DFT results

| compound | system | method | remark | result |
|---|---|---|---|---|
| substitutional In impurity (Ge or Si site) at the Si0.5Ge0.5-on-Si(111) interface | 1.95 x 10^14 cm^-2 | HSE06 hybrid DFT | the alloy is an ordered stand-in | energy relative to the main interface site (in place of Si, in the interior of Si) 0.28 eV; energy relative to the main interface site (in place of Ge, in the second atomic layer of Si0.5Ge0.5) 0.05 eV; energy relative to the main interface site (in place of Si, in the second atomic layer of Si0.5Ge0.5) 0.00 eV; energy relative to the main interface site (in place of Si, in the interior of Si0.5Ge0.5) -0.02 eV |
| substitutional Ge at the SiO2/Si(110) interface, Si site, abrupt interface model | 1.59 x 10^14 cm^-2 | r2SCAN meta-GGA | energies inside the oxide are probably several eV too high; an idealized interface; this method failed its lab check | energy relative to the main interface site (in place of Si, in the interior of Si) 0.05 eV; energy relative to the main interface site (in place of Si, in the fifth atomic layer of Si) 0.04 eV; energy relative to the main interface site (in place of Si, in the third atomic layer of Si) 0.03 eV; energy relative to the main interface site (in place of Si, in the second atomic layer of Si) 0.00 eV; energy relative to the main interface site (in place of Si, in the first atomic layer of Si) 0.69 eV; energy relative to the main interface site (in place of O, in the interior of SiO2) 2.83 eV |
| substitutional B at the SiO2/Si(110) interface, Si site, abrupt interface model | 1.59 x 10^14 cm^-2 | r2SCAN meta-GGA | a nearly equal site gives another shift; energies inside the insulator are largely the cost of charging the slab; an idealized interface; this method failed its lab check | energy relative to the main interface site (in place of O, in the interior of SiO2) 2.60 eV |
| Se in place of Ge or Si at the interface of C49-TiSi2(010) on Si0.5Ge0.5(001) | 1.62×10¹⁴ per cm² | HSE06 hybrid DFT | a lone dopant may differ; an idealized interface; the same calculation in r2SCAN failed its lab check | energy relative to the main interface site (in place of Ge, in the interior of Si0.5Ge0.5) 2.96 eV; energy relative to the main interface site (in place of Si, in the third atomic layer of Si0.5Ge0.5) 1.75 eV; energy relative to the main interface site (in place of Si, in the first atomic layer of C49-TiSi2) 0.00 eV; energy relative to the main interface site (in place of Si, in the interior of C49-TiSi2) 2.62 eV |
| Bi in place of Si at the interface of MoSi2(110) on Si(001) | 1.12×10¹⁴ per cm² | HSE06 hybrid DFT | a nearly equal site gives another shift; an idealized interface; the same calculation in r2SCAN failed its lab check | energy relative to the main interface site (in place of Si, in the interior of Si) 1.04 eV; energy relative to the main interface site (in place of Si, in the third atomic layer of Si) -0.05 eV; energy relative to the main interface site (in place of Si, in the first atomic layer of Si) 0.00 eV; energy relative to the main interface site (in place of Si, in the interior of MoSi2) 3.26 eV |
| substitutional As at the SiO2/Si(110) interface, Si site, graded interface model | 1.59 x 10^14 cm^-2 | HSE06 hybrid DFT | another sort of site lies lower; a nearly equal site gives another shift; energies inside the oxide are probably several eV too high; an idealized interface; this method failed its lab check | energy relative to the main interface site (in place of Si, in the interior of Si) -0.03 eV; energy relative to the main interface site (in place of Si, in the second atomic layer of Si) 0.00 eV; energy relative to the main interface site (in place of O, in the interface) -0.16 eV; energy relative to the main interface site (in place of Si, in the interior of SiO2) 6.24 eV |
| selenium substituted for arsenic or phosphorus at the interface between In0.5Ga0.5As and the InP(001) substrate | 1.43 x 10^14 cm^-2 | HSE06 hybrid DFT | - | energy relative to the main interface site (in place of P, in the interior of InP) 0.06 eV; energy relative to the main interface site (in place of P, in the second atomic layer of InP) 0.00 eV; energy relative to the main interface site (in place of As, in the first atomic layer of In0.5Ga0.5As) 0.03 eV; energy relative to the main interface site (in place of As, in the interior of In0.5Ga0.5As) 0.00 eV |
| As in place of Ge or Si at the interface of Si0.5Ge0.5 on Si(110) | 1.19×10¹⁴ per cm² | HSE06 hybrid DFT | the alloy is an ordered stand-in | energy relative to the main interface site (in place of Si, in the interior of Si) -0.01 eV; energy relative to the main interface site (in place of Si, in the third atomic layer of Si) 0.01 eV; energy relative to the main interface site (in place of Si, in the second atomic layer of Si) 0.00 eV; energy relative to the main interface site (in place of Ge, in the interior of Si0.5Ge0.5) 0.00 eV |
| carbon occupying the germanium site at the interface of GaAs grown on (001)-oriented germanium | 1.55 x 10^14 cm^-2 | HSE06 hybrid DFT | - | energy relative to the main interface site (in place of Ge, in the interior of Ge) 0.34 eV; energy relative to the main interface site (in place of Ge, in the second atomic layer of Ge) 0.00 eV |
| NiSi(001)/Si(001) junction with Co replacing Ni at the interface | 1.12 x 10^14 cm^-2 | HSE06 hybrid DFT | the contact is strongly strained; an idealized interface; the same calculation in r2SCAN failed its lab check | energy relative to the main interface site (in place of Ni, in the third atomic layer of NiSi) 0.10 eV; energy relative to the main interface site (in place of Ni, in the fourth atomic layer of NiSi) 0.00 eV; energy relative to the main interface site (in place of Ni, in the interior of NiSi) -0.01 eV |
| substitutional Zr on the Ti site at the C49-TiSi2(010)/Si0.5Ge0.5(001) interface | 1.62 x 10^14 cm^-2 | HSE06 hybrid DFT | an idealized interface; the same calculation in r2SCAN failed its lab check | energy relative to the main interface site (in place of Ti, in the second atomic layer of C49-TiSi2) 0.00 eV; energy relative to the main interface site (in place of Ti, in the interior of C49-TiSi2) 0.38 eV |
| TiSi(001)/Si(111) interface with Pt substituted for Ti | 1.95 x 10^14 cm^-2 | HSE06 hybrid DFT | another sort of site lies lower; the contact is strongly strained; an idealized interface; the same calculation in r2SCAN failed its lab check | energy relative to the main interface site (in place of Si, in the first atomic layer of Si) -0.51 eV; energy relative to the main interface site (in place of Ti, in the first atomic layer of TiSi) 0.00 eV; energy relative to the main interface site (in place of Ti, in the interior of TiSi) 0.51 eV |